First-principles data

| Compound | Space group | Functional | Electron effective mass [m0] | experiment |
|---|---|---|---|---|
| monoclinic lead monosulfide | C2/m | r²SCAN | 0.39 | PbS (halite, Fm-3m): electron mass = 0.16 m_e (density-of-states) |
| copper monobromide-IV | - | r²SCAN+D4 | 0.28 | CuBr (zinc blende, F-43m): electron mass = 0.21 m_e |